r2SCAN run on Ti-Co-Al compound TiCo2Al3 (P4/mmm) finished: cell volume (Z = 1) = 76.89 Å³
PBEsol run on LaSb2 (Cmmm) finished: cell volume = 341.2 Å³, number of formula units Z = 4
PET-MAD-S 1.6 (machine-learned potential) run on ordered NbPSe0.25S0.75 (C2) finished: cell volume (24 atoms) = 397.8 Å³, volume per atom = 16.57 Å³
PET-OMat-S (machine-learned potential) run on Na2BeGeSe3S (P1) finished: cell volume = 192.6 Å³, number of formula units Z = 1, volume per atom = 24.07 Å³
r2SCAN run on Eu-Ni compound EuNi5 (P6/mmm) finished: cell volume = 82.02 Å³, number of atoms in the cell = 6
HSE06 run on Cs-Rb-K-Bi compound Cs3RbK2Bi2 (P3m1) finished: cell volume = 424.9 Å³, number of formula units Z = 1
PBE+D3(BJ) run on Al2TeSe (R3m) finished: cell volume (hexagonal axes) = 328.5 Å³, number of formula units Z = 3
mBEEF run on NbNi (P4/mmm) finished: cell volume (2 atoms) = 27.55 Å³